GeSi7 (P-4m2) (under biaxial strain of +1.5% in the (001) plane) was studied in SCAN, where its calculated direct band gap equals 0.701 eV.
Pm-3m YAg(100) on P4mm BaTiO3(100) was studied in r²SCAN+rVV10, where its smallest cross-interface atomic separation equals 2.30 angstrom and its interface dipole equals -0.79 eV.
Within DFT (r2SCAN), Ga3CoY3Si2 (P-62m) is found to have a 11 component of the elastic stiffness tensor in Voigt notation of 157 GPa, a 12 component of the elastic stiffness tensor in Voigt notation of 48.2 GPa, a 13 component of the elastic stiffness tensor in Voigt notation of 57.6 GPa, a 33 component of the elastic stiffness tensor in Voigt notation of 191 GPa and a 44 component of the elastic stiffness tensor in Voigt notation of 95.3 GPa.
Within r²SCAN+rVV10, Rb7O2Br3 (I4/mmm) is found to have a calculated density of 3.56 g cm⁻³, a formation energy with respect to competing phases of 17 meV/atom and a cohesive energy of 2.88 eV/atom.
Within DFT (r2SCAN), TcBaH9 (P6_3/mmc) is found to have a mean atoms-in-molecules (AIM) charge on Ba of 1.59 e, a mean atoms-in-molecules (AIM) charge on Tc of 1.02 e and a mean atoms-in-molecules (AIM) charge on H of -0.29 e.
Within DFT (r2SCAN), NiHf6Sb2 (P-62m) is found to have a maximum phonon energy of 30 meV.
Within HSE06 with r²SCAN's spin-orbit shift, the SrFI/CdI2 vdW heterojunction is found to have a calculated energy gap of CdI2 of 3.12 eV and a calculated energy gap of SrFI of 5.42 eV.
Within r²SCAN+rVV10, Ag(001) deposited on ScPO4(100) (remark: this method failed a lab check: a work of adhesion's change between two substrates) is found to have a work of separation of 0.55 J/m^2, a work of adhesion (lesser of the work of separation and twice the metal surface energy) of 0.55 J/m^2 and an equilibrium contact angle of 125 deg.
Within DFT (r2SCAN), ErNiSn (Pnma) is found to have a DOS at EF of 0.50 per eV per atom.
Within PBEsol+DMFT, PdGeSe4 (P2/m) is found to have a maximum dynamically screened moment of a d shell in the paramagnetic state of 0.024 μB, a max. instantaneous d moment of 0.961 μB and a quasiparticle mass renormalisation of 1.012.
The (100) surface of ZrRuRhAl (F-43m) (ending in half a plane of RuRh over ZrAl) was studied in DFT (r2SCAN), where its tensile surface stress τ averaged over in-plane directions equals 2.6 N/m.
PuInF6 (Fm-3m) was studied in DFT (r2SCAN), where its separation of the two highest valence bands in the VBM spin channel equals 0.23 eV.